Computed values

Compound  Space group  Method  Root mean square Fermi velocity [10⁵ m/s]  Plasma frequency along the a axis [eV]  Plasma frequency for light polarized along b [eV]  ħω_p,c [eV]
monoclinic MgNiAl₃  P2₁/m  r2SCAN  7.88  4.80  6.62  5.90
trigonal Cu₂Ga₃  P-3m1  r2SCAN  10.21  8.00  8.00  7.44